Ca4InO (Cmcm) / rev-vdW-DF2 / unit cell volume 602.9 Å³ / number of formula units Z 4 / volume per atom 25.12 Å³
sodium metaborate (I-42d) / MACE-MPA-0 (machine-learned potential) / volume of the unit cell (16 atoms) 140.6 Å³ / volume per atom 8.788 Å³
LiIn2 (P63/mmc) / r²SCAN / conventional cell volume 144.7 Å³ / number of formula units Z 2 / volume per atom 24.12 Å³
Mn-Pt-Ni compound MnPt2Ni8 (C2/m) / GGA-PBEsol / unit cell volume (22 atoms) 252.8 Å³ / volume per atom 11.49 Å³
Al5P2AsSb2 (I-4m2) / HSE / conventional cell volume (20 atoms) 485.1 Å³
zinc copper rhodium oxide ZnCuRh4O8 (F-43m) / PBE+U / conventional cell volume (Z = 4) 630.6 Å³ / volume per atom 11.26 Å³
Sr-Al compound SrAl (Cmcm) / GGA-PBEsol / unit-cell volume 260.7 Å³ / number of formula units Z 4 / volume per atom 32.59 Å³
GeSc2Se4 (I-4m2) / LDA / unit cell volume (14 atoms) 309.2 Å³
cubic Laves phase SrPd2 (Fd-3m) / GGA-PBEsol / cell volume (Z = 8) 471.0 Å³ / volume per atom 19.63 Å³
Fe-Al compound Fe7Al12 (P-1) / r²SCAN / unit cell volume (19 atoms) 256.5 Å³
TlBa2CuHgO5 (I4mm) / r²SCAN+U / unit-cell volume (20 atoms) 352.0 Å³ / volume per atom 17.60 Å³
MnGeO4 (I41md) / HSE / volume of the unit cell 220.8 Å³ / number of atoms in the cell 24
lead mercury selenide PbHgSe2 (Amm2) / r²SCAN+rVV10 / conventional cell volume 210.4 Å³ / number of atoms in the cell 8
YBaCuFeO5 (P4mm) / CHGNet 0.3.0 (machine-learned potential) / cell volume V (Z = 1) 123.2 Å³
hafnium tin arsenide Hf6Sn2As (P-62m) / GGA-PBEsol / unit cell volume (9 atoms) 184.5 Å³
LaPt3B (P4mm) / r²SCAN+rVV10 / cell volume V 82.90 Å³ / number of atoms in the cell 5 / volume per atom 16.58 Å³